Computed values

Crystal & Space group & Functional & Result \\
\hline
HfGe$_{3}$O$_{8}$ & #9 & HSE & volume of the unit cell 472.6 Å³; number of atoms in the cell 48 \\
TaKO$_{3}$ & #221 & GGA-PBEsol & volume of the conventional unit cell (5 atoms) 63.53 Å³ \\
Rh$_{3}$MnSc$_{2}$ & #65 & PET-OMat-S (machine-learned potential) & unit cell volume 190.7 Å³; number of atoms in the cell 12 \\
Zn$_{4}$Li$_{3}$Mn & #123 & MACE-MPA-0 (machine-learned potential) & unit-cell volume 117.4 Å³; number of formula units Z 1 \\
LiCu3UO8 & P3m1 & r²SCAN & unit cell volume 138.8 Å³; number of formula units Z 1; volume per atom 10.68 Å³ \\
Ba2Mg3MnCd4 & P4/nmm & GGA-PBE & unit cell volume 579.0 Å³; number of atoms in the cell 20 \\
ZrDy$_{14}$CaSe$_{6}$S$_{18}$ & #5 & r²SCAN & unit cell volume 2135 Å³; number of atoms in the cell 80 \\
perovskite ScGdO$_{3}$ & - & GGA-PBE & cell volume V (20 atoms) 255.2 Å³ \\